{"formula": "CaAgAuGa2", "sg": "Imm2", "xc": "r²SCAN", "volume-normalised absorption cross-section of a small spherical particle in water over 400–700 nm [μm²/μm³]": 20, "volume-normalised absorption cross-section of a small spherical particle in water over 700–1350 nm [μm²/μm³]": 5.9}
{"formula": "CdO", "sg": "P3m1, trigonal", "xc": "r2SCAN + spin-orbit coupling", "remark": "The undoped crystal's own electrons and holes change the coefficient by 10 μV/K or more up to 10¹⁹ per cm³ at 300 K, up to 10²⁰ at 600 K and up to 10²⁰ at 900 K, and the second set's often at heavier doping and lower temperature too. Those values, of which some even have their sign reversed, hang on the gap, and on giving electrons and holes the same relaxation time. r2SCAN usually makes a gap too narrow", "thermopower S (undoped, T = 300 K) [μV K⁻¹]": -158, "thermopower S (undoped, T = 600 K) [μV K⁻¹]": -115, "thermopower S (undoped, T = 900 K) [μV K⁻¹]": -99}
{"formula": "MoRhNiAg", "sg": "P4mm, tetragonal", "xc": "r²SCAN", "remark": "doubtful: it includes the strain energy of another functional's geometry", "ΔHf [eV per atom]": 0.26}
{"formula": "NbCu4", "sg": "I4/m, tetragonal", "xc": "PBEsol", "cell volume per atom [Å³ per atom]": 12.6}
{"formula": "4H-SiC", "case": "C–B defect pair (C_i–B_C)", "xc": "HSE06", "remark": "B_C–C_i(+1) has rearranged away from the named sites", "pair binding energy ((B_C-C_i)^• from B_C′ + C_i^••, energy cost of separating the pair) [eV]": 3.52}
{"formula": "ordered CuSn0.5Ge0.5O3", "sg": "Pmm2, orthorhombic", "xc": "r2SCAN+D3(BJ)", "remark": "not the ground state", "lattice parameter a [Å]": 3.040, "cell parameter along the c axis [Å]": 4.981, "D_calc [g cm⁻³]": 5.794, "⟨dNN⟩ [Å]": 1.878}
{"formula": "CoRhZnGa", "sg": "F-43m, cubic", "xc": "r²SCAN", "remark": "metallic, and in good metals electrons carry most of the heat", "ratio of bulk to shear moduli (K/G)": 2.13, "longitudinal sound velocity [km s⁻¹]": 5.36, "shear-wave speed cs [km s⁻¹]": 2.88, "mean sound velocity vm [km s⁻¹]": 3.21, "Debye temperature (ΘD) [K]": 409, "minimal lattice thermal conductivity (k_min) [W/m-K]": 1.1}
{"formula": "GaGeSb", "sg": "R-3m, rhombohedral", "xc": "r2SCAN+rVV10", "plasma frequency [eV]": 1.10, "RMS Fermi velocity [×10⁵ m/s]": 4.55, "product of electrical resistivity ρ and carrier mean free path λ [×10⁻¹⁶ Ω m²]": 209, "ħω_p,min [eV]": 0.55, "Drude plasma energy (maximum over directions) [eV]": 1.29, "electrical resistivity times electron mean free path (ρ·λ) for transport along the best axis [×10⁻¹⁶ Ω m²]": 162}
{"formula": "Y3ZrRh4", "sg": "P4/mmm", "case": "Hf substituting for Y (14-fold site), 1 in 12", "xc": "r²SCAN", "energy of substitution [eV]": 0.12}
{"formula": "YP5", "sg": "P2_1/m, monoclinic", "case": "-1.6% uniaxial strain along [010]", "xc": "r2SCAN+D3(BJ)-ATM", "cell volume per atom [Å³ per atom]": 20.0}
{"formula": "ZnIn6SiN8", "sg": "P-42m, tetragonal", "xc": "r2SCAN+D3(BJ)-ATM", "calculated Eg (direct) [eV]": 0.234}
{"formula": "Sc5HfN5", "sg": "C2/m", "xc": "r²SCAN", "mean atoms-in-molecules (AIM) charge on Sc [e]": 1.65, "mean atoms-in-molecules (AIM) charge on Hf [e]": 2.22, "mean atoms-in-molecules (AIM) charge on N [e]": -1.97}
{"formula": "Ca4P6O19", "sg": "P-1", "case": "interstitial Ca, in the growth that favours it most", "xc": "r2SCAN with HSE06 band edges", "remark": "further charges may be stable", "charge-state +2 formation energy (EF at the VB maximum) [eV]": -4.88, "charge-state +1 formation energy (EF at the VB maximum) [eV]": 0.33, "charge-state 0 formation energy (EF at the VB maximum) [eV]": 3.98}
{"formula": "KPb2MoF8", "sg": "P2/m, monoclinic", "xc": "r2SCAN+U", "ΔHf [eV per atom]": -2.71}
{"formula": "ordered InAs0.75P0.25", "sg": "P-43m, cubic", "xc": "r2SCAN + spin-orbit coupling", "remark": "The undoped crystal's own electrons and holes change the coefficient by 10 μV/K or more up to 10¹⁸ per cm³ at 600 K and up to 10¹⁹ at 900 K, and the second set's often at heavier doping and lower temperature too. Those values, of which some even have their sign reversed, hang on the gap, and on giving electrons and holes the same relaxation time. r2SCAN usually makes a gap too narrow. HSE06 gives these bands a gap of 0.57 eV", "intrinsic S at room temperature (DOS scattering model) [μV K⁻¹]": -414, "intrinsic S at T = 600 K (DOS scattering model) [μV K⁻¹]": -184, "intrinsic S at T = 900 K (DOS scattering model) [μV K⁻¹]": -118}
{"formula": "ScNb3O8", "sg": "P-4m2, tetragonal", "xc": "r²SCAN", "ΔR between polarizations at 633 nm [points]": 27, "imaginary part of the interband dielectric function averaged over 800–2500 nm": 3.1, "mean absorption cross section per unit volume of a small sphere in water at wavelengths from 700 to 1350 nm [μm² per μm³]": 28.5, "mean absorption cross section per unit volume of a small sphere in water at wavelengths from 400 to 700 nm [μm² per μm³]": 8.7}
{"formula": "LaMg2Cu2", "sg": "C2/m", "xc": "r²SCAN", "plasma frequency [eV]": 4.17, "RMS Fermi velocity [×10⁵ m/s]": 5.46, "product of electrical resistivity ρ and carrier mean free path λ [×10⁻¹⁶ Ω m²]": 16.6, "ħω_p,min [eV]": 3.44, "Drude plasma energy (maximum over directions) [eV]": 4.92, "electrical resistivity times electron mean free path (ρ·λ) for transport along the best axis [×10⁻¹⁶ Ω m²]": 12.3}
{"formula": "LiPuO3", "sg": "Pnma, orthorhombic", "xc": "r2SCAN+U", "Pu 6d electron count per atom (filled states)": 1.5, "centre of gravity of the occupied Pu 6d states with respect to the top of the valence band [eV]": -3.88, "Pu 5f electron count per atom (filled states)": 4.6, "centre of gravity of the occupied Pu 5f states with respect to the top of the valence band [eV]": -2.21, "O 2p electron count per atom (filled states)": 4.7, "centre of gravity of the occupied O 2p states with respect to the top of the valence band [eV]": -2.89}
{"formula": "CrB-type CaSi", "case": "-1% uniaxial strain along [100]", "xc": "r²SCAN", "lowest optical-branch frequency at the BZ center (negative for an imaginary mode) [cm^-1]": 155.5, "electron-phonon coupling constant λ": 0.245, "mean free path le of conduction electrons at room temperature [nm]": 9.705}
{"formula": "Y2RhPt3Al4", "sg": "P-4m2, tetragonal", "xc": "r²SCAN", "spectral width of the indefinite-permittivity range [eV]": 0.00, "average interband ε₂ between 800 and 2500 nm": 36}
{"formula": "BiCu2O4", "sg": "I4_1/a, tetragonal", "xc": "r²SCAN", "nearest-neighbour bond length d(Bi–O) [Å]": 2.47}
{"formula": "PdCu2Sb2", "sg": "P1, triclinic", "xc": "r2SCAN+rVV10", "magnetic moment [μB/atom]": 0.00}
{"formula": "Ni5GeO4(BO3)2", "sg": "Pmc2_1, orthorhombic", "xc": "r2SCAN+U", "D_calc [g cm⁻³]": 5.44, "energy above the lowest-energy combination of other phases [meV per atom]": 48}
{"formula": "BaPdBiO6", "sg": "P312, trigonal", "xc": "HSE06", "lowest optical-branch frequency at the BZ center (negative for an imaginary mode) [cm^-1]": -676.0}